Cs₂Li₂PaS₄ (space group C2/m)
functional: r²SCAN+rVV10
band centre from the valence band top (filled shells, S 3p): -3.28 eV

CsAcMnSe3 (space group Cmcm)
functional: r²SCAN+rVV10
band centre from the valence band top (filled shells, Ac 5f): -2.27 eV
electrons per atom (filled shells, Se 4p): 4.8
band centre from the valence band top (filled shells, Se 4p): -1.66 eV

RbLiNpBr₆ (space group P3̄1c)
functional: r²SCAN+U
band centre from the valence band top (filled shells, Br 4p): -1.11 eV

orthorhombic AgGaS₂
functional: DFT-r2SCAN
band centre from the valence band top (filled shells, S 3p): -3.01 eV

Li₂HgGa₂Br₆ (space group P1̄)
functional: r²SCAN+rVV10
band centre from the valence band top (filled shells, Br 4p): -2.39 eV

Sb2TeS2 (space group R3m)
functional: r²SCAN+rVV10
band centre from the valence band top (filled shells, Te 5p): -2.63 eV
electrons per atom (filled shells, S 3p): 4.6
band centre from the valence band top (filled shells, S 3p): -3.10 eV

TlAgCd2Cl8 (space group P2/m)
functional: r²SCAN+rVV10
band centre from the valence band top (filled shells, Cd 4d): -7.74 eV
electrons per atom (filled shells, Cl 3p): 5.5
band centre from the valence band top (filled shells, Cl 3p): -2.70 eV

RbTlCuBr₆ (space group P1)
functional: r²SCAN+U+rVV10
band centre from the valence band top (filled shells, Cu 3d): -3.28 eV
electrons per atom (filled shells, Br 4p): 5.4
band centre from the valence band top (filled shells, Br 4p): -1.55 eV